First-principles data

We ran r2SCAN+SOC on Na2BeCl4 (Pnma) and found that its valence spin splitting is 0.00 meV, its valence spin splitting coefficient α is 0.00 eV Å, its conduction spin splitting is 0.00 meV and its conduction spin splitting coefficient α is 0.00 eV Å.
We ran r2SCAN+rVV10 on Ba<sub>2</sub>Pd<sub>2</sub>Zn (R-3m) and found that its nearest neighbours (Pd–Zn) is 2.62 Å and its nearest neighbours (Ba–Pd) is 3.19 Å.
When YRh4B (P6/mmm) is calculated with r²SCAN, the plasma frequency is 4.32 eV, the rms Fermi velocity is 3.53 ×10⁵ m/s, the resistivity times mean free path is 10.1 ×10⁻¹⁶ Ω m², the lowest plasma frequency is 3.65 eV, the highest plasma frequency is 5.42 eV and the resistivity times mean free path along best axis is 6.59 ×10⁻¹⁶ Ω m².
When SrGaAlTe4 (P4/nbm) is calculated with r2SCAN+rVV10, the electrons per atom (filled shells, Te 5p) is 4.6 and the band centre from the valence band top (filled shells, Te 5p) is -1.89 eV.
We ran r²SCAN on AgAuNb<sub>2</sub>Se<sub>4</sub> (P-3m1) and found that its theoretical band gap is 0.00 eV.
When Sc<sub>2</sub>WN<sub>4</sub> (Fddd) is calculated with PBEsol, the theoretical smallest direct gap is 0.604 eV.
We ran r²SCAN on Au<sub>7</sub>In<sub>2</sub>Bi (Cmmm) and found that its nearest neighbours (Au–In) is 2.75 Å, its nearest neighbours (Au–Au) is 2.77 Å and its nearest neighbours (Au–Bi) is 3.07 Å.
We ran r²SCAN on Y2Rh5ZnB2 (P4/mbm) and found that its absorption of a small sphere in water (400 to 700 nm) is 15 μm²/μm³ and its absorption of a small sphere in water (700 to 1350 nm) is 5.7 μm²/μm³.
We ran r2SCAN+rVV10 on the NaF(100)/Ba<sub>2</sub>ZrO<sub>4</sub>(001) interface and found that its work of separation is 0.459 J/m², its shortest distance across is 2.38 Å and its interface dipole is 0.113 eV.
We ran r²SCAN on Ba3LaRuIrO9 (P63mc) and found that its energy above hull is 3 meV/atom, its cohesive energy is 5.65 eV/atom, its density is 7.11 g/cm³ and its formation energy with spin-orbit coupling is -2.388 eV/atom.
When CrV<sub>4</sub>S<sub>8</sub> (P6<sub>3</sub>/mmc) is calculated with HSE06, the theoretical least direct gap is 0.96 eV.
When NiPd(NH<sub>3</sub>)<sub>4</sub>(C<sub>2</sub>O<sub>4</sub>)<sub>2</sub>·4H<sub>2</sub>O (I222) is calculated with r2SCAN+U+rVV10, the electron density of states mass is 14 m_e, the effective density of conduction states at 300 K is 1.4e+21 per cm³, the distance to the next conduction band of its spin is 0.01 eV, the distance to the conduction bottom of the other spin is 0.00 eV, the hole mass is 12 m_e and the hole density of states mass is 9.8 m_e.